Computed values

Mg₄IrAg₃ (P4/mmm, #123) was studied in DFT-r2SCAN, where its DOS(EF) equals 0.26 per eV per atom.
Within r2SCAN+rVV10 with HSE06 band edges, gold(001) on top of indium oxide (112̄0) (corundum structure) is found to have a barrier height ΦBn of -0.09 eV.
Within DFT-r2SCAN, PdCu₂Au₃In₃ (P6̄2m, #189) is found to have a resistivity × MFP, worst axis of 12.6 ×10⁻¹⁶ Ω m².
Mg2PAs3 (Cmc21) was studied in DFT-HSE06, where its formation energy from the elements equals -0.32 eV atom⁻¹.
Y₆CrBi₂ (P6̄2m, #189) was studied in r2SCAN+rVV10, where its ħω_p equals 1.88 eV, its rms Fermi velocity ⟨v_F²⟩^(1/2) equals 2.76 ×10⁵ m/s, its figure of merit ρ0λ equals 40.9 ×10⁻¹⁶ Ω m², its ħω_p,min equals 1.46 eV, its ħω_p (max) equals 2.51 eV and its ρ0λ along the best axis equals 21.3 ×10⁻¹⁶ Ω m².
YZrTaN₃ (P2₁/m, #11) was studied in DFT-r2SCAN, where its partial DOS of Y 4d states at EF per eV and Y atom equals 0.14, its partial DOS of Zr 4d states at EF per eV and Zr atom equals 0.34, its partial DOS of Ta 5d states at EF per eV and Ta atom equals 0.64 and its partial DOS of N 2p states at EF per eV and N atom equals 0.11.
W4Al17 (C2/c) was studied in DFT-r2SCAN, where its average Bader charge of W equals -3.92 e and its average Bader charge of Al equals 0.92 e.
Sr₂Ni₅Ga₄ (Fmmm, #69) was studied in DFT-r2SCAN, where its R at λ = 450 nm equals 40 %, its R at λ = 550 nm equals 51 %, its R at λ = 633 nm equals 59 % and its R at λ = 650 nm equals 60 %.
Within DFT-r2SCAN, Nb₂Mn₃Si (P6₃/mmc, #194) is found to have a bulk modulus of 180 GPa.
Sr₄Pd₃Au₅Sn₂Ge₆ (Fmm2, #42) was studied in PET-OMAD-S (machine-learned potential), where its speed of sound (shear waves, polycrystal) equals 1.605 km/s and its Debye temperature ΘD from the average sound velocity equals 194.6 K.
Ca₂MgAg₃ (P6₃/mmc, #194) was studied in DFT-r2SCAN, where its single-crystal elastic constant C11 equals 86.3 GPa, its single-crystal elastic constant C12 equals 35.4 GPa, its single-crystal elastic constant C13 equals 32.4 GPa, its single-crystal elastic constant C33 equals 81.6 GPa and its single-crystal elastic constant C44 equals 14.8 GPa.
ZnNiGe₂O₆ (C2/c, #15) was studied in r2SCAN+U, where its electron DOS mass mde equals 0.32 m0, its effective conduction band density of states (300 K) equals 4.5e+18 per cm³, its energy distance to the next-lowest conduction band with the same spin orientation equals 1.72 eV, its effective mass of holes equals 5.1 m0, its hole DOS mass mdh equals 9.6 m0 and its hole effective density of states (Nv) at 300 K equals 7.5e+20 per cm³.